First-principles data

When orthorhombic gold silicide (AuSi4) [Ccce, orthorhombic] is calculated with GGA-PBEsol, the conventional cell volume (Z = 4) is 318.8 Å³.
When orthorhombic Zr-Pd-Ga compound ZrPd6Ga [Amm2, orthorhombic] is calculated with GGA-PBEsol (remark: doubtful: it relaxed to a cell whose proportions differ from the given one's by over 8%), the conventional cell volume is 721.9 Å³, the number of atoms in the cell is 48 and the volume per atom is 15.04 Å³.